DFT results

cubic CuLa in #221 | r2SCAN meta-GGA | states at the Fermi level per eV per atom of its element (La 5d) 0.84 | states at the Fermi level per eV per atom of its element (La 4f) 0.12 | states at the Fermi level per eV per atom of its element (Cu 3d) 0.11
SrIrGa4 in Pmma | r2SCAN meta-GGA | states at the Fermi level per eV per atom of its element (Sr 4d) 0.20 | states at the Fermi level per eV per atom of its element (Ir 5d) 0.26 | states at the Fermi level per eV per atom of its element (Ga 4s) 0.031 | states at the Fermi level per eV per atom of its element (Ga 4p) 0.23